Q: What does r2SCAN+U+rVV10 give for LiFe<sub>2</sub>Br<sub>8</sub> (P-1)?
A: The V<sub>zz</sub>(Li) is 0.041 ×10²¹ V/m², the lithium electric field gradient (EFG) asymmetry parameter is 0.92, the absolute value of eQV_zz/h at the lithium nucleus is 0.040 MHz, the highest Li NQR frequency is 0.022 MHz, the V<sub>zz</sub>(Fe) is 2.99 ×10²¹ V/m² and the iron electric field gradient (EFG) asymmetry parameter is 0.58.

Task: estimate the r2SCAN meta-GGA result for Na<sub>2</sub>PbV<sub>2</sub>O<sub>7</sub> (R32).
Answer: formation energy per atom -2.2 eV/atom

Task: estimate the r2SCAN meta-GGA result for Ba4CaSb3O12 (Im-3m).
Answer: Ba 5d partial density of states at the Fermi level per eV per Ba atom 0.003, Ca 3d partial density of states at the Fermi level per eV per Ca atom 0.040, Sb 5s partial density of states at the Fermi level per eV per Sb atom 0.25, Sb 5p partial density of states at the Fermi level per eV per Sb atom 0.036 and O 2p partial density of states at the Fermi level per eV per O atom 0.072

Task: estimate the r2SCAN meta-GGA result for Ni<sub>2</sub>Cu<sub>2</sub>Al<sub>3</sub>Si (Pn-3m).
Answer: crystallographic density D<sub>x</sub> 6.12 g/cm³, energy relative to competing phases 126 meV atom⁻¹, E<sub>coh</sub> 4.41 eV/atom and DOS at the Fermi level 0.19 per eV per atom

Q: What does r2SCAN+rVV10 give for a film of monoclinic MoO<sub>2</sub>(010) on tetragonal LaSF(001), lattice match 2?
A: The smallest cross-interface atomic separation is 2.26 Å and the interfacial dipole is -0.0761 eV.

Q: What does r2SCAN meta-GGA give for CeHf<sub>3</sub>O<sub>8</sub> (P1) (remark: signs depend on the cell's orientation)?
A: The r61 Pockels coefficient is -2.24 pm/V, the r13 Pockels coefficient is 2.05 pm/V, the r31 Pockels coefficient is 1.30 pm/V, the r51 Pockels coefficient is 1.24 pm/V, the r62 Pockels coefficient is 1.02 pm/V and the r21 Pockels coefficient is -0.93 pm/V.

Q: What does r2SCAN meta-GGA give for pyrochlore Sc<sub>2</sub>Si<sub>2</sub>O<sub>7</sub> (Fd-3m)?
A: The Fröhlich binding energy for holes is 330 meV and the large-polaron binding energy for electrons is 484 meV.

Q: What does r2SCAN+rVV10 give for AlB12H12 (P-1)?
A: The magnetization M is 0.0 μ_B/atom.

Q: What does r2SCAN meta-GGA give for a-Si-Al-Y-O (cation ratio Si:Al:Y = 48:32:20) (remark: a learned potential made the glass)?
A: The static relative permittivity is 7.638.

Task: estimate the r2SCAN shifted to the HSE06 gap result for K<sub>2</sub>SnF<sub>8</sub> (C2/m).
Answer: n<sub>b</sub>(589 nm) 1.35, refractive index (589 nm, 12° from c) 1.35 and refractive index for 589 nm light polarised at an angle of 51° to the a-axis 1.45

Q: What does r2SCAN+rVV10 give for ZrSe<sub>2</sub> (P-6m2) (layer: kind 2 of 3)?
A: The electron affinity of the monolayer is 5.58 eV, the out-of-plane distance between a layer's outermost nuclei is 3.35 Å, the layer strain upon isolation from the bulk is -1.2 %, the bulk interlayer spacing is 6.42 Å and the minimum interatomic separation between neighbouring layers is 3.79 Å.

Q: What does r2SCAN+rVV10 with HSE06 band edges give for Se<sub>Bi</sub> in ordered Bi<sub>2</sub>Se<sub>1.5</sub>S<sub>1.5</sub> (Pmc2<sub>1</sub>) (2b site (0.5, 0.21, 0.65), under growth conditions most favorable to the defect)?
A: The formation energy for E<sub>F</sub> in the middle of the band gap is 0.71 eV.

Q: What does r2SCAN meta-GGA give for the (100) surface of La<sub>2</sub>C<sub>2</sub>Cl (C2/c) (outermost layer half a layer of Cl, subsurface La)?
A: The work function Φ is 3.3 eV.

Q: What does r2SCAN with HSE06 band edges give for Al<sub>Sc</sub> in ReO3-type ScF<sub>3</sub> (optimal growth conditions for forming the defect)?
A: The formation energy (charge +1, Fermi level at VBM) is -1.83 eV and the formation energy (charge 0, Fermi level at VBM) is 0.32 eV.

Q: What does r2SCAN with HSE06 band edges give for W<sub>3</sub>Cr on a-ZrO<sub>2</sub> (remark: a learned potential made the glass; doubtful)?
A: The Schottky barrier to the valence band is 3.88 eV.

Task: estimate the r2SCAN meta-GGA result for MgSeO4 (Pnma).
Answer: crystal elongation from the Wulff construction 1.375, Wulff shape flatness 1.26, fractional area of the dominant set of symmetry-equivalent faces on the Wulff polyhedron 37 %, ⟨γ⟩_Wulff 0.63 J/m², formation energy of a 5-nanometer particle -1.505 eV/atom and sphericity of the Wulff shape 0.90

Task: estimate the BLYP result for Rb substituting for K in K2LaRuO6 (Fm-3m) (1 in 6).
Answer: DOS within ~0.4 eV of E<sub>F</sub> 0.494 states/eV per atom

Q: What does r2SCAN meta-GGA give for Ni3Rh3Ir2 (C2/m)?
A: The magnitude of the Ir spin magnetic moment with spin-orbit coupling is 0.22 Bohr magnetons and the total spin magnetic moment with spin-orbit coupling is 3.57 μB per formula unit.

Task: estimate the HSE06 hybrid DFT result for Rb5(HF2)F4·2H2O (Pccn).
Answer: theoretical direct band gap 7.53 eV and bandgap calculated with spin–orbit coupling (SOC) 7.53 eV

Task: estimate the r2SCAN meta-GGA result for Cs<sub>2</sub>AgIn<sub>3</sub>Te<sub>6</sub> (C2/c).
Answer: crystallographic density D<sub>x</sub> 5.01 g/cm³, energy relative to competing phases -5 meV atom⁻¹ and E<sub>coh</sub> 2.84 eV/atom

Task: estimate the r2SCAN meta-GGA result for a random alloy of Sc0.75Zr0.25Al3 (Pm-3m).
Answer: atomic volume 17 Å³/atom

Q: What does HSEsol give for MgLu<sub>2</sub>HfO<sub>6</sub> (R-3)?
A: The Debye characteristic temperature from elastic data is 421.1 K.

Q: What does r2SCAN+rVV10 with HSE06 band edges give for Va<sub>Sr</sub> in γ-Sr<sub>2</sub>GeSe<sub>4</sub> (4b (0.25, 0.19, 0.45)) (remark: further charges may be stable)?
A: The ZPL energy for electron capture by the -1 charge state is 1.71 eV, the structural relaxation energy after a defect of charge -1 captures an electron is 0.56 eV, the average phonon energy ⟨ħω⟩ for electron trapping at a defect of charge -1 is 18 meV, the lower bound to the Huang-Rhys S factor for electron capture at a centre in charge state -1 is 30.6, the classical activation energy for non-radiative electron capture by a centre of charge -1 is 0.58 eV and the PL band maximum ħω_max for radiative capture of a CBM electron in charge state -1 is 1.15 eV.

Task: estimate the r2SCAN meta-GGA result for AuCu3-type UGe<sub>3</sub>.
Answer: lowest antisite pair formation energy 4.07 eV

Task: estimate the MACE-MPA-0+D3(BJ) (machine-learned potential) result for LiBiOSe (P4/nmm).
Answer: min. optical phonon freq. at Γ (imag. as negative) 49.99 1/cm

Q: What does r2SCAN+rVV10 give for LiSbBr<sub>6</sub> (C2/m)?
A: The 5s-projected electron count per Sb site in the occupied bands is 1.4, the centroid of the occupied Sb 5s PDOS (E<sub>VBM</sub> = 0) is -9.75 eV, the 5p-projected electron count per Sb site in the occupied bands is 2.4, the 4p-projected electron count per Br site in the occupied bands is 5.3 and the centroid of the occupied Br 4p PDOS (E<sub>VBM</sub> = 0) is -1.35 eV.

Q: What does r2SCAN meta-GGA give for Sr<sub>4</sub>La<sub>12</sub>Ni<sub>16</sub>Sn<sub>29</sub>Sb<sub>3</sub> (Cmm2)?
A: The formation energy per atom is -0.7 eV/atom.

Q: What does isotropic Eliashberg theory in r2SCAN give for Ca<sub>3</sub>IrSi<sub>3</sub> (Cmcm)?
A: The superconducting critical temperature T<sub>c</sub> (isotropic Migdal–Eliashberg, r2SCAN) is 0.1 K.

Q: What does r2SCAN meta-GGA give for Ca<sub>2</sub>LaAu<sub>3</sub> (Cmmm)?
A: The formation energy per atom is -0.8 eV/atom.

Task: estimate the r2SCAN+U result for LaMnCrO6 (P-31c).
Answer: effective density of states for holes at T = 300 K 6.8e+20 per cm³, splitting between the top valence band and the next same-spin band 0.00 eV and depth of the opposite-spin valence-band top below the VBM 0.85 eV

Task: estimate the r2SCAN shifted to the HSE06 gap with spin–orbit coupling result for Cs4SrU3O12 (Im-3m).
Answer: refractive index in the long-wavelength limit 2.02, high-frequency relative permittivity 4.08, index of refraction at 589 nm 2.08, Abbe's number 20, photon energy hν at the 1 per micron onset of direct absorption 3.37 eV and theoretical absorption onset relative to the band gap 0.27 eV

Task: estimate the GGA-PBEsol result for Hf<sub>3</sub>FeIr<sub>2</sub> (P4/mmm).
Answer: DOS within ~0.2 eV of E<sub>F</sub> 0.701 states/eV per atom, spin polarisation in the vicinity of the Fermi level 27.50 % and maximum site-projected spin moment 0.980 Bohr magnetons